PBE run on 4Hb-TaSe2 finished: ρ_calc = 7.85 g/cm^3, energy relative to competing phases = 7 meV/atom, atomization energy per atom = 5.27 eV per atom, N(E_F) = 0.72 per eV per atom [experiment: TaSe2 (2H, P63/mmc): density = 8.66 g/cm³]
PBEsol run on rock-salt ScS in Fm-3m finished: ρ_calc = 3.75 g/cm^3, N(E_F) = 0.50 per eV per atom [experiment: density = 3.66 g/cm³ (x-ray)]
r2SCAN+D4 run on SiI2Br in C2/m, No. 12 finished: ρ_calc = 3.74 g/cm^3, energy relative to competing phases = 6 meV/atom
r2SCAN+rVV10 run on NdThGeP in I41md, No. 109 finished: ρ_calc = 7.47 g/cm^3, energy relative to competing phases = 13 meV/atom, N(E_F) = 0.20 per eV per atom
r2SCAN+rVV10 run on Ba2PdUO6 in I4/m, No. 87 finished: ρ_calc = 7.66 g/cm^3, energy relative to competing phases = 34 meV/atom, atomization energy per atom = 6.02 eV per atom
r2SCAN run on Ta2BP in P63/mmc, No. 194 finished: ρ_calc = 12.00 g/cm^3, atomization energy per atom = 7.31 eV per atom, N(E_F) = 0.208 per eV per atom
r2SCAN run on Ca3WO6 in R-3, No. 148 finished: ρ_calc = 4.79 g/cm^3, energy relative to competing phases = -54 meV/atom, atomization energy per atom = 6.19 eV per atom
PBE run on V6BeP in Pm-3, No. 200 finished: ρ_calc = 5.80 g/cm^3, energy relative to competing phases = 74 meV/atom, atomization energy per atom = 5.25 eV per atom, N(E_F) = 1.84 per eV per atom
PBE run on HfIr2Be3 in P6/mmm, No. 191 finished: ρ_calc = 12.51 g/cm^3, energy relative to competing phases = 60 meV/atom, atomization energy per atom = 5.93 eV per atom, N(E_F) = 0.84 per eV per atom
r2SCAN run on CuAl4Sb3Te2 in I-4m2, No. 119 finished: ρ_calc = 4.59 g/cm^3, energy relative to competing phases = 16 meV/atom, atomization energy per atom = 3.37 eV per atom
vdW-DF3-opt2 run on MoO2Cl2 in Fmm2, No. 42 finished: ρ_calc = 3.18 g/cm^3, energy relative to competing phases = -37 meV/atom [experiment: MoO2Cl2 (phase not stated): density = 3.31 g/cm³ (290 K)]
r2SCAN+rVV10 run on Mg(ClO2)2 in P21/m, No. 11 finished: ρ_calc = 2.56 g/cm^3, atomization energy per atom = 3.00 eV per atom